Q: What does r²SCAN+rVV10 give for Ce3HgK3Se8 (C2/m)?
A: The total spin magnetic moment with spin-orbit coupling is 0.97 μB per formula unit.